DFT results

With r2SCAN meta-GGA, we obtain for Ca2Rh4PdAs3 [P-4m2] a Re(ε) at 633 nm of -6.1 and an imaginary permittivity ε″ at 633 nm of 16. Calculations on MgMn4P2 [Cmmm] with r2SCAN meta-GGA yield a Re(ε) at 633 nm of 6.2 and an imaginary permittivity ε″ at 633 nm of 20. With r2SCAN meta-GGA, we obtain for Y2Rh5InGa2 [P4/mbm] a Re(ε) at 633 nm of -3.8 and an imaginary permittivity ε″ at 633 nm of 20. With r2SCAN meta-GGA, we obtain for Mg5Bi [R32] a Re(ε) at 633 nm of -32 and an imaginary permittivity ε″ at 633 nm of 21. With r2SCAN meta-GGA, we obtain for CrMnFe2 [Immm] a Re(ε) at 633 nm of 3.9 and an imaginary permittivity ε″ at 633 nm of 31. Calculations on Sc8CS4 [R-3m] with r2SCAN meta-GGA yield a Re(ε) at 633 nm of -1.2 and an imaginary permittivity ε″ at 633 nm of 13. With r2SCAN meta-GGA, we obtain for NbZnGa2 [I-4m2] a Re(ε) at 633 nm of 9.6 and an imaginary permittivity ε″ at 633 nm of 16. With r2SCAN meta-GGA, we obtain for HfNi3Ga2 [P63/mmc] a Re(ε) at 633 nm of 2.8 and an imaginary permittivity ε″ at 633 nm of 19. With r2SCAN meta-GGA, we obtain for Ca3Pd2Pt [P4/mmm] a Re(ε) at 633 nm of -14 and an imaginary permittivity ε″ at 633 nm of 9.9. With r2SCAN meta-GGA, we obtain for Mg4Cu2Ga5 [P2/m] a Re(ε) at 633 nm of -24 and an imaginary permittivity ε″ at 633 nm of 24. Calculations on SrIr2In5 [Immm] with r2SCAN meta-GGA yield a Re(ε) at 633 nm of -3.5 and an imaginary permittivity ε″ at 633 nm of 20. Calculations on Mn5Co [P4/mmm] with r2SCAN meta-GGA yield a Re(ε) at 633 nm of 3.0 and an imaginary permittivity ε″ at 633 nm of 17. Calculations on Sr4Pt3Au [Pmm2] with r2SCAN meta-GGA yield a Re(ε) at 633 nm of 5.7 and an imaginary permittivity ε″ at 633 nm of 13. Calculations on Mg2Rh5GaB2 [P4/mbm] with r2SCAN meta-GGA yield a Re(ε) at 633 nm of 2.1 and an imaginary permittivity ε″ at 633 nm of 16. Calculations on Sc2NiAu3 [P4mm] with r2SCAN meta-GGA yield a Re(ε) at 633 nm of 11 and an imaginary permittivity ε″ at 633 nm of 13. With r2SCAN meta-GGA, we obtain for YPt4Ga6 [P-6m2] a Re(ε) at 633 nm of -11 and an imaginary permittivity ε″ at 633 nm of 20. Calculations on Ta3Sn [P4/mmm] with r2SCAN meta-GGA yield a Re(ε) at 633 nm of 4.7 and an imaginary permittivity ε″ at 633 nm of 23. With r2SCAN meta-GGA, we obtain for BaGa2Sn [Pnma] a Re(ε) at 633 nm of -1.6 and an imaginary permittivity ε″ at 633 nm of 24. With r2SCAN meta-GGA, we obtain for Zr4PdC2 [Cmcm] a Re(ε) at 633 nm of 0.96 and an imaginary permittivity ε″ at 633 nm of 13. With r2SCAN meta-GGA, we obtain for ZrVPt6 [P4/mmm] a Re(ε) at 633 nm of 14 and an imaginary permittivity ε″ at 633 nm of 36. Calculations on Ta2VW [Fm-3m] with r2SCAN meta-GGA yield a Re(ε) at 633 nm of 1.7 and an imaginary permittivity ε″ at 633 nm of 17. With r2SCAN meta-GGA, we obtain for LaScPd5Si2 [P4/mmm] a Re(ε) at 633 nm of -1.8 and an imaginary permittivity ε″ at 633 nm of 27. With r2SCAN meta-GGA, we obtain for Sc4Sb2AsSe [P2/m] a Re(ε) at 633 nm of 6.7 and an imaginary permittivity ε″ at 633 nm of 11. With r2SCAN meta-GGA, we obtain for Ca2Zn3 [Cmcm] a Re(ε) at 633 nm of -15 and an imaginary permittivity ε″ at 633 nm of 8.2.